DFT results

According to LDA, Pd5AlGe (space group #123) (remark: doubtful: it includes the strain energy of another functional's geometry) has a formation enthalpy of -0.6 eV atom⁻¹.
According to r²SCAN, a Zr5Pb3B(11-20) slab (space group #193) has a work function φ of 4.2 eV.
According to r²SCAN, Y2ScCrS6 (space group #14) has an energy above the convex hull of 18 meV per atom, an energy of cohesion of 5.35 eV atom⁻¹ and a mass density of 3.85 g/cc.
According to r²SCAN+rVV10, from the Fermi surface, Ag2CdBi (space group #25) has a ⟨ħω_p⟩ of 6.04 eV.
According to HSE06+BSE, KGaC2O6 (space group #148) has a binding energy of the lowest Q = 0 exciton of 2.773 eV, a lowest bright exciton energy of 5.009 eV, an optical absorption threshold at 10 per micron of 5.480 eV, a reflectivity at 589 nm of 7.012 % and an optical constant n at 589 nm of 1.720.
At the r²SCAN level, SrPdRuGe2 (space group #119) shows a 300 K lattice-scattering resistivity in the basal plane of 21.91 μΩ·cm, a phonon-induced electrical resistivity in the c direction at room temperature of 13.48 μΩ·cm, a λ_e-ph of 0.224 and an electronic mean free path at room temperature of 12.02 nm.
According to r²SCAN+U, RbNiVO4 (space group #148) has a theoretical band gap of 3.1 eV.
According to r²SCAN+U, NaUI4Cl2 (space group #5) (remark: may be too low, without LO-TO splitting) has an ω_max of 305 cm^-1.
According to r²SCAN, CaPd3Se4 (space group #223) has a mass density of 6.56 g/cc, a formation energy ΔE_cp relative to the most competing phases of 63 meV per atom, an energy of cohesion of 3.87 eV atom⁻¹ and a density of states at the Fermi level of 0.06 per eV per atom.
At the r²SCAN level, KGaP4O12 (space group C2/m) (at 300 K) shows a third-order anharmonic force in classically sampled thermal configurations as a percent of the harmonic force of 13.
According to r²SCAN+rVV10, orthorhombic Pt2Ge3 (100)/fcc Pb (111) has a W_sep of 2.03 J/m², a smallest cross-interface atomic separation of 2.85 Å and a contact potential difference Φ(Pt2Ge3) − Φ(Pb) of 1.02 eV.
According to LDA (VWN), a Mo dopant on a Co site in CsCl-type CoAl (1-in-16 replacement) has a density of states N(E) averaged over approximately E_F ± 0.4 eV of 0.541 states/eV per atom.
At the r²SCAN+rVV10 level, rhombohedral NiS (11-20)/tetragonal TiGa3 (112) shows a W_sep of 2.19 J/m², a smallest cross-interface atomic separation of 2.30 Å and a contact potential difference Φ(NiS) − Φ(TiGa3) of 1.47 eV.
According to r²SCAN, CaRh4In8 (space group #139) has a hyperbolic bandwidth of 0.00 eV and a ⟨ε_2^inter⟩ (800–2500 nm) of 35.
At the r²SCAN with HSE06 band edges level, S vacancy in Ag4HgGe2S7 (space group Cc) (site 4a at 0.39 0.19 0.61, in the growth that favours it most) (remark: further charges may be stable) shows a defect formation energy at mid-gap of 0.91 eV.
According to r²SCAN+rVV10, cubic ScSb (100)/trigonal Te (10-10) (remark: this method failed a lab check: work of separation) has a W_sep of 0.53 J/m².
According to r²SCAN, the complex formed by interstitial H and a Hf dopant on a Ge site in alpha-quartz GeO2 has a metastable E(+1/0) - E_VBM of 4.35 eV.
According to r²SCAN, UGeH (space group Cmcm) has a H NQCC (absolute value) of 0.011 MHz and a highest-frequency H NQR line of 0.008 MHz.
At the r²SCAN with HSE06 band edges level, a Rh2Sb contact on GaN (000-1) (remark: this method failed its lab check) shows a barrier height Φ_Bn of 0.54 eV and a barrier height Φ_Bp of 2.61 eV.
At the r²SCAN level, Sc6PtAs2Se3 (space group #12) shows an interband ε_2 at 3 eV of 8.0 and an interband ε_2 at 5 eV of 10.
According to r²SCAN, RuZn3 (space group #47) has a density of states N(E) averaged over approximately E_F ± 0.2 eV of 0.652 states/eV per atom, an average Fermi velocity of 4.346 10⁵ m/s, a Drude plasma energy ħω_p averaged over directions of 5.860 eV and a product of resistivity and electron mean free path, averaged over directions of 8.682 10⁻¹⁶ Ω m².
At the PBEsol level, La2AlSi2 (space group #71) shows a bulk modulus B_0 of 76 GPa.
At the HSE06+SOC level, holes in SrTe3O8 (space group P42/m) shows a S at carrier concentration 1e+18 cm⁻³ and T = 900 K of 739 uV/K, a S at carrier concentration 1e+19 cm⁻³ and T = 900 K of 541 uV/K, a S at carrier concentration 1e+20 cm⁻³ and T = 900 K of 343 uV/K and a S at carrier concentration 1e+21 cm⁻³ and T = 900 K of 150 uV/K.
According to r²SCAN+rVV10, cubic RbF (100)/orthorhombic CaZrO3 (010) has a W_sep of 1.50 J/m², a smallest cross-interface atomic separation of 2.26 Å and an interfacial dipole of -2.43 eV.